Simulation summary

r2SCAN gives Hf substituting for Zr in tetragonal AgNTi$_2$Zr [P4/mmm, tetragonal] (12.5% Hf doping) an a of 4.152 Å, a cell parameter along the c axis of 4.444 Å, an average distance from the dopant site to its 2 nearest neighbors of 2.199 Å and a lattice volume change on a per-atom basis of -0.191 %.